Calculated properties

Crystal & Space group & Method & Result \\
\hline
BaPd₂GeSi & Cc & r2SCAN & unit cell volume 448.0 Å³; number of atoms in the cell 20 \\
Ca₃SiO & Pnma & r2SCAN & volume of the unit cell 415.2 Å³; number of atoms in the cell 20 \\